Computed values

HSE06 + spin-orbit coupling run on Ba₂InSbS₅ (Cmc2₁) finished: 900 K intrinsic carrier concentration = 1.4e+15 cm^-3
HSE06 + spin-orbit coupling run on Cu2CdGeSe4 (Pc) finished: 600 K intrinsic carrier concentration = 3e+15 cm^-3, 900 K intrinsic carrier concentration = 1.1e+17 cm^-3
r2SCAN + spin-orbit coupling run on V₂WO₈ (Cm) finished: 900 K intrinsic carrier concentration = 2.3e+16 cm^-3
r2SCAN + spin-orbit coupling run on TaB (Cmcm) (remark: The undoped crystal's own electrons and holes change the coefficient by 10 μV/K or more up to 10²¹ per cm³ at 300 K, up to 10²¹ at 600 K and up to 10²¹ at 900 K, and the second set's often at heavier doping and lower temperature too. Those values, of which some even have their sign reversed, hang on the overlap, and on giving electrons and holes the same relaxation time. r2SCAN can close a real gap. HSE06 gives these bands no gap) finished: 300 K intrinsic carrier concentration = 2.9e+21 cm^-3, 600 K intrinsic carrier concentration = 3e+21 cm^-3, 900 K intrinsic carrier concentration = 3e+21 cm^-3
r2SCAN + spin-orbit coupling run on Ag₃O (P-31m) (remark: The undoped crystal's own electrons and holes change the coefficient by 10 μV/K or more up to 10²¹ per cm³ at 300 K, up to 10²¹ at 600 K and up to 10²¹ at 900 K, and the second set's often at heavier doping and lower temperature too. Those values, of which some even have their sign reversed, hang on the overlap, and on giving electrons and holes the same relaxation time. r2SCAN can close a real gap. HSE06 gives these bands no gap) finished: 300 K intrinsic carrier concentration = 5.1e+20 cm^-3, 600 K intrinsic carrier concentration = 5.6e+20 cm^-3, 900 K intrinsic carrier concentration = 6.4e+20 cm^-3
HSE06 + spin-orbit coupling run on CdZnTe2 (Cm) finished: 900 K intrinsic carrier concentration = 8.2e+14 cm^-3
r2SCAN + spin-orbit coupling run on K₂Ag₄S₃ (C2/m) (remark: The undoped crystal's own electrons and holes change the coefficient by 10 μV/K or more up to 10¹⁹ per cm³ at 600 K and up to 10¹⁹ at 900 K, and the second set's often at heavier doping and lower temperature too. Those values hang on the gap, and on giving electrons and holes the same relaxation time. r2SCAN usually makes a gap too narrow. HSE06 gives these bands a gap of 0.88 eV) finished: 300 K intrinsic carrier concentration = 7.4e+15 cm^-3, 600 K intrinsic carrier concentration = 9.1e+17 cm^-3, 900 K intrinsic carrier concentration = 6.3e+18 cm^-3
r2SCAN + spin-orbit coupling run on L21 Fe₂NbAl (remark: The undoped crystal's own electrons and holes change the coefficient by 10 μV/K or more up to 10¹⁸ per cm³ at 600 K and up to 10²⁰ at 900 K, and the second set's often at heavier doping and lower temperature too. Those values hang on the gap, and on giving electrons and holes the same relaxation time) finished: 300 K intrinsic carrier concentration = 4.4e+14 cm^-3, 600 K intrinsic carrier concentration = 7.6e+17 cm^-3, 900 K intrinsic carrier concentration = 1.5e+19 cm^-3
r2SCAN + spin-orbit coupling run on MgB₄ (Pnma) (remark: The undoped crystal's own electrons and holes change the coefficient by 10 μV/K or more up to 10¹⁸ per cm³ at 600 K and up to 10¹⁹ at 900 K, and the second set's often at heavier doping and lower temperature too. Those values hang on the gap, and on giving electrons and holes the same relaxation time. r2SCAN usually makes a gap too narrow. HSE06 gives these bands a gap of 0.67 eV) finished: 300 K intrinsic carrier concentration = 3.7e+15 cm^-3, 600 K intrinsic carrier concentration = 7.4e+17 cm^-3, 900 K intrinsic carrier concentration = 5.6e+18 cm^-3
r2SCAN + spin-orbit coupling run on Ag₃(SO₄)F (P-43m) (remark: The undoped crystal's own electrons and holes change the coefficient by 10 μV/K or more up to 10¹⁸ per cm³ at 900 K, and the second set's often at heavier doping and lower temperature too. Those values hang on the gap, and on giving electrons and holes the same relaxation time. r2SCAN usually makes a gap too narrow. HSE06 gives these bands a gap of 2.55 eV) finished: 900 K intrinsic carrier concentration = 1.1e+17 cm^-3
r2SCAN + spin-orbit coupling run on Ag3NbSe2S2 (Cmm2) finished: 900 K intrinsic carrier concentration = 1.1e+16 cm^-3
r2SCAN + spin-orbit coupling run on InGa₃Sb₄ (P-43m) (remark: The undoped crystal's own electrons and holes change the coefficient by 10 μV/K or more up to 10¹⁹ per cm³ at 300 K, up to 10¹⁹ at 600 K and up to 10¹⁹ at 900 K, and the second set's often at heavier doping and lower temperature too. Those values, of which some even have their sign reversed, hang on the gap, and on giving electrons and holes the same relaxation time. r2SCAN can close a real gap) finished: 300 K intrinsic carrier concentration = 2.6e+17 cm^-3, 600 K intrinsic carrier concentration = 1.5e+18 cm^-3, 900 K intrinsic carrier concentration = 6e+18 cm^-3
r2SCAN + spin-orbit coupling run on AgCuInGaTe₄ (I-4) (remark: The undoped crystal's own electrons and holes change the coefficient by 10 μV/K or more up to 10¹⁸ per cm³ at 600 K and up to 10¹⁹ at 900 K, and the second set's often at heavier doping and lower temperature too. Those values, of which some even have their sign reversed, hang on the gap, and on giving electrons and holes the same relaxation time. r2SCAN usually makes a gap too narrow. HSE06 gives these bands a gap of 0.90 eV) finished: 300 K intrinsic carrier concentration = 4.6e+14 cm^-3, 600 K intrinsic carrier concentration = 1.1e+17 cm^-3, 900 K intrinsic carrier concentration = 1e+18 cm^-3
HSE06 + spin-orbit coupling run on AgGaTeSe (Cc) finished: 600 K intrinsic carrier concentration = 8.1e+13 cm^-3, 900 K intrinsic carrier concentration = 9.1e+15 cm^-3
HSE run on DyCu₄In (F-43m) finished: 300 K intrinsic carrier concentration = 6.3e+19 cm^-3, 600 K intrinsic carrier concentration = 8.9e+19 cm^-3, 900 K intrinsic carrier concentration = 1.3e+20 cm^-3
HSE06 + spin-orbit coupling run on black P finished: 300 K intrinsic carrier concentration = 1.6e+15 cm^-3, 600 K intrinsic carrier concentration = 2.8e+17 cm^-3, 900 K intrinsic carrier concentration = 2.4e+18 cm^-3